Q: What does r2SCAN+U give for Li4CrW3O12 (space group P1)?
A: The distance to the convex hull is 35 meV per atom and the crystallographic density Dx is 6.80 g/cm3.